Simulation summary

Ba4TeSe3 in Pmmm was studied in r2SCAN+rVV10, where its S_vib(50 K) equals 67.2 J/(mol K), its S_vib(100 K) equals 168.8 J/(mol K), its S_vib(200 K) equals 296.0 J/(mol K), its S_vib(298 K) equals 372.8 J/(mol K), its S_vib(600 K) equals 511.2 J/(mol K) and its S_vib(1000 K) equals 612.8 J/(mol K).

Within r2SCAN+U, Mg8Mn3O11 in R-3m is found to have a S_vib(50 K) of 7 J/(mol K), a S_vib(100 K) of 48 J/(mol K), a S_vib(200 K) of 202 J/(mol K), a S_vib(298 K) of 352 J/(mol K), a S_vib(600 K) of 684 J/(mol K) and a S_vib(1000 K) of 953 J/(mol K).